First-principles data

compound & symmetry & method & result \\
\hline
lithium lanthanum tungstate & I$\bar{4}$ & PET-MAD-S 1.6 (machine-learned potential) & volume of the conventional unit cell (24 atoms) 322.6 Å³; volume per atom 13.44 Å³ \\
LiCuSc$_{2}$Se$_{4}$ & I$\bar{4}$2m & HSE12 & volume of the unit cell 406.4 Å³; number of formula units Z 2 \\
CuAl$_{4}$ & I4/m & PBEsol & cell volume (Z = 2) 150.4 Å³; volume per atom 15.04 Å³ \\
Li$_{2}$AgGe & R$\bar{3}$m & PBE & conventional cell volume (hexagonal axes, 48 atoms) 749.1 Å³ \\
Rb$_{3}$(CO$_{3}$)F & R$\bar{3}$c & r2SCAN & volume of the unit cell (hexagonal axes) 899.5 Å³; number of atoms in the cell 48; volume per atom 18.74 Å³ \\
CaZn$_{2}$O$_{3}$ & Immm & HSE06 & cell volume V 139.8 Å³; number of atoms in the cell 12 \\
NiBrCl2 & P2/m & r2SCAN+rVV10 & unit cell volume (8 atoms) 192.3 Å³; volume per atom 24.04 Å³ \\
Se$_{8}$S & C2 & r2SCAN+rVV10 & conventional cell volume (18 atoms) 478.6 Å³ \\
CrB-type CaSi & Cmcm & PBEsol & unit cell volume (Z = 4) 185.2 Å³ \\
HfZrTiN$_{3}$ & I4mm & PBEsol & cell volume V (Z = 2) 131.6 Å³; volume per atom 10.97 Å³ \\
aluminum chloride & P321 & PBE & unit cell volume 266.7 Å³; number of formula units Z 3; volume per atom 22.22 Å³ \\
SrZn3 & Cmcm & r2SCAN & unit-cell volume 346.7 Å³; number of atoms in the cell 16 \\
CdO & Fm-3m & rVV10 & cell volume (Z = 4) 109.3 Å³; volume per atom 13.66 Å³ \\
Ta$_{2}$Nb$_{4}$Ga$_{3}$C$_{3}$ & C2/c & r2SCAN & volume of the unit cell (48 atoms) 689.3 Å³ \\
CaSbAsO$_{6}$ & P312 & PBEsol & unit-cell volume (9 atoms) 112.1 Å³ \\
beta-tin & I4$_{1}$/amd & GFN1-xTB (tight binding) & unit cell volume (4 atoms) 88.91 Å³ \\
YPdGe$_{2}$ & R$\bar{3}$m & MACE-MPA-0 (machine-learned potential) & unit cell volume (hexagonal axes, 12 atoms) 232.6 Å³ \\
selenium & P4$_{1}$ & r2SCAN+rVV10 & unit cell volume 114.0 Å³; number of atoms in the cell 4; volume per atom 28.51 Å³ \\
NiZnAs & F$\bar{4}$3m & HSEsol & unit cell volume (Z = 4) 171.6 Å³; volume per atom 14.30 Å³ \\
hafnium silicate & F$\bar{4}$3m & RPBE & unit cell volume 579.9 Å³; number of atoms in the cell 24 \\
Ti$_{6}$RuTeSe & P$\bar{6}$ & PET-OMat-S (machine-learned potential) & volume of the unit cell (Z = 1) 153.7 Å³ \\
Nd$_{2}$MgHfO$_{6}$ & P2$_{1}$/c & r2SCAN & conventional cell volume (Z = 2) 256.0 Å³ \\
SnGe$_{7}$ & Amm2 & rev-vdW-DF2 & cell volume V (16 atoms) 406.9 Å³ \\
spinel mercury chromium sulfide & - & PBEsol & cell volume V (Z = 8) 1051 Å³ \\
BaCdNH & P6$_{3}$mc & r2SCAN & volume of the unit cell (8 atoms) 151.5 Å³ \\
Pd$_{2}$BiSn & P$\bar{6}$m2 & PET-OMAD-S (machine-learned potential) & unit cell volume (4 atoms) 83.47 Å³; volume per atom 20.87 Å³ \\
AlSb & Pa-3 & AM05 & conventional cell volume (16 atoms) 425.6 Å³ \\
Fe$_{3}$Co$_{2}$Ni$_{5}$ & P2/m & PBEsol & unit-cell volume 106.3 Å³; number of atoms in the cell 10; volume per atom 10.63 Å³ \\
In$_{3}$GaAl$_{2}$N$_{6}$ & P3m1 & SCAN+rVV10 & volume of the unit cell 156.2 Å³; number of formula units Z 1; volume per atom 13.02 Å³ \\
cubic rubidium cadmium fluoride & - & r2SCAN & conventional cell volume (5 atoms) 86.05 Å³; volume per atom 17.21 Å³ \\
Ti$_{2}$Cr$_{3}$Mo & R$\bar{3}$m & HSE06 & cell volume (hexagonal axes, 18 atoms) 249.9 Å³; volume per atom 13.88 Å³ \\
Cd3SSeTe & Imm2 & PET-MAD-S 1.6 (machine-learned potential) & unit cell volume (12 atoms) 355.3 Å³ \\